r2SCAN run on Pt2LuCaP2 [P6_3/mmc] finished: volume of the unit cell = 228.6 Å³, number of atoms in the cell = 12, volume per atom = 19.05 Å³
PET-OMat-S (machine-learned potential) run on rock-salt lead telluride finished: volume of the unit cell = 284.0 Å³, number of formula units Z = 4, volume per atom = 35.50 Å³
r2SCAN run on Al6AgCoRu2 [Amm2] finished: volume of the unit cell = 274.8 Å³, number of atoms in the cell = 20
r2SCAN run on Nb3TiLaPb3O14 [P1] finished: volume of the unit cell = 305.6 Å³, number of formula units Z = 1
r2SCAN run on Os4FeMn3 [Im-3m] finished: volume of the unit cell (Z = 2) = 214.2 Å³
r²SCAN+rVV10 run on Ag3Sc2Sb3 [P4mm] finished: volume of the unit cell (Z = 2) = 355.4 Å³, volume per atom = 22.21 Å³
r2SCAN run on InGa3N4 [P3m1] finished: volume of the unit cell = 199.1 Å³, number of atoms in the cell = 16
PET-OMAD-S+D3(BJ) (machine-learned potential) run on Al5PAs4 [R3m] finished: volume of the unit cell (hexagonal axes) = 652.9 Å³, number of formula units Z = 3, volume per atom = 21.76 Å³
r2SCAN run on SnZnCuAgTe4 [I-4] finished: volume of the unit cell = 485.6 Å³, number of formula units Z = 2
r2SCAN run on Ag3SCl2 [Immm] finished: volume of the unit cell = 242.4 Å³, number of atoms in the cell = 12, volume per atom = 20.20 Å³
GFN1-xTB (tight binding) run on SiSn [P3m1] finished: volume of the unit cell = 161.8 Å³, number of formula units Z = 3
r2SCAN run on Ti4Mg2C3O3 [P-3m1] finished: volume of the unit cell (24 atoms) = 237.4 Å³
PBEsol run on Ni2LaBaS6 [Fm-3m] finished: volume of the unit cell = 741.3 Å³, number of formula units Z = 4
r2SCAN run on CaGa [I4/mmm] finished: volume of the unit cell = 384.0 Å³, number of atoms in the cell = 16
r2SCAN run on Ba2CaS3 [Immm] finished: volume of the unit cell = 357.7 Å³, number of atoms in the cell = 12
r2SCAN run on Zr4Rh2N [Fd-3m] finished: volume of the unit cell (Z = 16) = 1904 Å³